Simulation summary

According to r²SCAN, Pb2MgNpO8 (space group #65) has a Vzz(Pb) of 21.5 ×10²¹ V/m², an asymmetry parameter η of the Pb EFG tensor of 0.75, a Vzz(Mg) of 0.79 ×10²¹ V/m², an asymmetry parameter η of the Mg EFG tensor of 0.46, a magnitude of e²qQ/h at the Mg site of 3.79 MHz and a highest nuclear quadrupole resonance frequency of magnesium of 1.10 MHz.
According to r²SCAN+rVV10, LiMnO4·3H2O (space group #186) has a Vzz(Li) of 0.038 ×10²¹ V/m², an asymmetry parameter η of the Li EFG tensor of 0.00, a magnitude of e²qQ/h at the Li site of 0.037 MHz, a highest nuclear quadrupole resonance frequency of lithium of 0.018 MHz, a Vzz(Mn) of -0.30 ×10²¹ V/m² and an asymmetry parameter η of the Mn EFG tensor of 0.00.